Calculated properties

compound & space group & functional & remark & result \\
\hline
trigonal CuAlF$_6$ & No. 147 & GGA-PBEsol & doubtful & conventional cell volume 265.4 Å³; number of formula units Z 3 \\
trigonal Sc$_3$Hf$_6$Ti$_3$AsTe$_{23}$ & No. 157 & r²SCAN & - & conventional cell volume (36 atoms) 1104 Å³ \\
tetragonal In$_3$O$_4$Br & No. 123 & GGA-PBE & - & conventional cell volume 135.4 Å³; number of atoms in the cell 8 \\
trigonal SnSi$_7$C$_8$ & No. 156 & PET-OMat-S+D3(BJ) (machine-learned potential) & - & conventional cell volume 174.9 Å³; number of formula units Z 1 \\
trigonal Ba$_2$LaSb$_2$ & No. 164 & r²SCAN+rVV10 & - & conventional cell volume 241.9 Å³; number of formula units Z 1 \\
orthorhombic Y$_2$Si$_3$ & No. 44 & r²SCAN & - & conventional cell volume (Z = 2) 214.8 Å³; volume per atom 21.48 Å³ \\
triclinic K$_2$Li$_8$NbVO$_{10}$ & No. 1 & PET-OMat-S (machine-learned potential) & - & conventional cell volume 243.5 Å³; number of atoms in the cell 22; volume per atom 11.07 Å³ \\
orthorhombic La$_3$Au$_4$Zn$_2$ & No. 38 & r²SCAN & - & conventional cell volume (18 atoms) 420.8 Å³ \\